Calculated properties

crystal & space group & system & functional & result \\
\hline
K$_{4}$ZnBi$_{2}$ & No. 20 & - & r²SCAN+rVV10 & energy offset between the first and second valence bands 0.03 eV \\
Cs$_{3}$AgSe$_{2}$ & No. 167 & - & r²SCAN+rVV10 & heat of formation -1.1 eV atom⁻¹ \\
NiSn$_{3}$(PO$_{4}$)$_{4}$ & No. 6 & Mössbauer hyperfine parameters of 119Sn & r²SCAN & mean IS (vs. CaSnO$_{3}$ or SnO$_{2}$) 1.51 mm/s \\
NbMnRuGe & F-43m & - & r²SCAN & minimum Mn–Ge interatomic distance 2.62 angstrom; minimum Nb–Mn interatomic distance 2.62 angstrom; minimum Nb–Ru interatomic distance 2.62 angstrom \\